## VTa2 in I4/mmm
r2SCAN+SOC results
unit-cell volume (Z = 2): 98.82 Å³
volume per atom: 16.47 Å³

## LaAgOSe in P4/nmm, tetragonal
r2SCAN+D4 results
unit-cell volume: 158.5 Å³
number of atoms in the cell: 8

## ordered Mg<sub>0.5</sub>Zn<sub>0.5</sub>Se in Pmn2<sub>1</sub>, orthorhombic
TPSS results
unit-cell volume (8 atoms): 208.5 Å³

## In<sub>3</sub>AlP<sub>2</sub>Sb<sub>2</sub> in Cm, monoclinic
PET-MAD-S 1.6 (machine-learned potential) results
unit-cell volume: 911.2 Å³
number of formula units Z: 4

## LiBa4B3N6 in Im-3m
PBEsol results
unit-cell volume: 469.3 Å³
number of atoms in the cell: 28

## Bi-I
r2SCAN results
unit-cell volume (hexagonal axes): 220.1 Å³
number of atoms in the cell: 6
volume per atom: 36.69 Å³

## MgCu2SnS4 in I-4
PBEsol results
unit-cell volume (Z = 2): 323.7 Å³

## RbAgMnTe<sub>2</sub> in Cmme, orthorhombic
r2SCAN+rVV10 results
unit-cell volume (Z = 4): 640.4 Å³

## Nb<sub>4</sub>ZrC<sub>4</sub> in I4/m, tetragonal
PBEsol results
unit-cell volume: 225.4 Å³
number of atoms in the cell: 18
volume per atom: 12.52 Å³

## Hf<sub>2</sub>TaC<sub>3</sub> in I4/mmm, tetragonal
SevenNet-0 (machine-learned potential) results
unit-cell volume (Z = 2): 144.3 Å³

## MnWPAs in P3m1
PBEsol results
remark: not the ground state
unit-cell volume: 56.28 Å³
number of atoms in the cell: 4

## LaPtAsF in P4/nmm, tetragonal
r2SCAN results
unit-cell volume (8 atoms): 144.5 Å³

## Nb2TiMo in P4/mmm
PET-OMat-S (machine-learned potential) results
unit-cell volume: 69.25 Å³
number of formula units Z: 1
volume per atom: 17.31 Å³

## ordered CdS<sub>0.75</sub>Te<sub>0.25</sub> in Cm, monoclinic
PBEsol results
unit-cell volume (16 atoms): 427.5 Å³
volume per atom: 26.72 Å³

## NaRu<sub>2</sub>O<sub>4</sub> in Pnma, orthorhombic
r2SCAN results
unit-cell volume (Z = 4): 297.4 Å³

## Ag<sub>3</sub>IBr<sub>2</sub> in P-3m1, trigonal
PBE+D4 results
unit-cell volume: 149.0 Å³
number of atoms in the cell: 6

## monoclinic NaCo3F7 in #15
PBE+U results
unit-cell volume (44 atoms): 557.9 Å³

## TaNbW<sub>2</sub>Mo<sub>8</sub> in P-1, triclinic
vdW-DF2 results
unit-cell volume (12 atoms): 206.4 Å³
volume per atom: 17.20 Å³

## Ba<sub>2</sub>CuZn in Amm2, orthorhombic
r2SCAN results
unit-cell volume: 273.8 Å³
number of formula units Z: 2

## Hf2MnIr in I4/mmm
r2SCAN+rVV10 results
unit-cell volume (8 atoms): 130.5 Å³
volume per atom: 16.31 Å³

## Fr<sub>2</sub>TaOF<sub>5</sub> in Cmc2<sub>1</sub>, orthorhombic
r2SCAN+rVV10 results
unit-cell volume (Z = 4): 741.2 Å³

## Na2HgO2 in I4/mmm
r2SCAN results
unit-cell volume: 154.2 Å³
number of formula units Z: 2

## YScSeS<sub>2</sub> in Pnma, orthorhombic
r2SCAN results
unit-cell volume (20 atoms): 451.8 Å³

## AgCuZnSiTe4 in I-4
r2SCAN+rVV10 results
unit-cell volume: 444.6 Å³
number of atoms in the cell: 16
volume per atom: 27.79 Å³